First-principles data

When Ba6AgP2 (P-31m) is calculated with DFT (r2SCAN) (remark: the magnetic order is undecided), the magnetic moment is 0.77 μB per formula unit.

When NiSn(BO3)2 (R-3) is calculated with DFT (r2SCAN) (remark: the magnetic order is undecided), the magnetic moment is 2.0 μB per formula unit.